| Compound | Space group | Case | Theory | Result |
|---|---|---|---|---|
| ZrOSe | Pnma | - | r²SCAN+rVV10 | average volume per atom 18.3 Å³/atom |
| GaB2N2P | I-4m2 | biaxially strained by +2.4% in the (001) plane | MACE-MPA-0 (machine-learned potential) | strain energy 5.694 meV atom⁻¹; mean biaxial stress (tension positive) 4.002 GPa |
| Ta-W-Nb compound TaWNb2 | F-43m | - | SevenNet-l3i5 (machine-learned potential) | average volume per atom 17.7 Å³/atom |
| CaAu5 | F-43m | - | r2SCAN | energy width of the hyperbolic regime 0.00 eV; metric chroma (C*) 6; CIELAB L* 79; a* 5; CIELAB b* -1; plasma energy (minimum over polarisation directions) 4.53 eV |